Simulation summary

## WNiBe in Imma, (100) surface, no spin
DFT-r2SCAN results
γ_surf: 3.3 J m-2

## Mo5Ru (21-32) in P-3m1
r2SCAN+rVV10 results
γ_surf: 3.2 J m-2

## AgSe2Y (110) in P-421m, outermost layer half a layer of Ag, subsurface Se
DFT-r2SCAN results
γ_surf: 0.6 J m-2

## BiF16La2Rb4Sb (100) in P1
DFT-r2SCAN results
γ_surf: 0.4 J m-2

## CaIn5Pb2 (001) in P4/mmm
DFT-PBEsol results
γ_surf: 0.5 J m-2

## CaNiGa4 in Pmma, (001) surface, 6.8 Å film
DFT-PBEsol results
γ_surf: 0.8 J m-2

## AlB2-type niobium diboride (10-11)
DFT-r2SCAN results
γ_surf: 1.8 J m-2

## CdGeN2 in Pna21, (110) surface
DFT-r2SCAN results
remark: may be polar
γ_surf: 1.7 J m-2